Computed values

r²SCAN+rVV10 run on C11H13ClN2O [P-1] finished: enthalpy of formation = -0.17 eV/atom
r²SCAN+rVV10 run on Si₂OCl₆ [No. 14] finished: enthalpy of formation = -1.74 eV/atom
r2SCAN run on SrGa₂Po₄ [No. 97] finished: enthalpy of formation = -0.66 eV/atom
PET-MAD-S 1.6 (machine-learned potential) run on Ca₂Au₂AsSb [No. 156] finished: enthalpy of formation = -0.93 eV/atom
PET-MAD-S 1.6 (machine-learned potential) run on Sn₂Ge₄SeTe₅ [No. 156] finished: enthalpy of formation = -0.13 eV/atom
r2SCAN run on LuRhIn [No. 62] finished: enthalpy of formation = -0.81 eV/atom
r2SCAN run on Ba₃Sr₂Mg₂ [No. 166] finished: enthalpy of formation = 0.01 eV/atom
r2SCAN run on Sc₃CuSi₃ [No. 12] finished: enthalpy of formation = -0.78 eV/atom
r2SCAN run on MgZn₂S₃ [No. 9] finished: enthalpy of formation = -1.19 eV/atom
r2SCAN run on YScAl₆ [No. 187] finished: enthalpy of formation = -0.43 eV/atom
r²SCAN+rVV10 run on IrGa₄Al [No. 140] finished: enthalpy of formation = -0.34 eV/atom
r2SCAN run on Mn₃Al₄Si₂C₂ [No. 15] finished: enthalpy of formation = -0.12 eV/atom
r2SCAN run on Al5As2Sb3 [R3m] finished: enthalpy of formation = -0.36 eV/atom
PET-OMat-S+D3(BJ) (machine-learned potential) run on Ca2TaN3 [C2/c] finished: enthalpy of formation = -1.41 eV/atom
r2SCAN run on Cs₃Nb₂AsSe₁₁ [No. 9] finished: enthalpy of formation = -0.91 eV/atom
r²SCAN+D3 run on chalcopyrite zinc germanium arsenide [No. 122] finished: enthalpy of formation = -0.22 eV/atom [experiment: formation enthalpy -73.2 kJ/mol]
r²SCAN+rVV10 run on KNaHfGeO5 [P21] finished: enthalpy of formation = -2.60 eV/atom
r2SCAN run on ZrAg₂In₄ [No. 123] finished: enthalpy of formation = -0.19 eV/atom
r²SCAN+rVV10 run on Cs2EuH4 [I4/mmm] finished: enthalpy of formation = -0.42 eV/atom
r2SCAN run on Cd3Al3Bi3SeS2 [Cm] finished: enthalpy of formation = -0.44 eV/atom
r2SCAN run on Sc₁₃Hf₃ [No. 38] finished: enthalpy of formation = 0.01 eV/atom
r²SCAN+U run on Sr₆Ca₂MnFe₇O₂₄ [No. 35] finished: enthalpy of formation = -2.26 eV/atom
r²SCAN+rVV10 run on Ca5Ge2N6 [C2/c] finished: enthalpy of formation = -0.98 eV/atom
PET-OMAD-S (machine-learned potential) run on Ti₃Te [No. 221] finished: enthalpy of formation = -0.34 eV/atom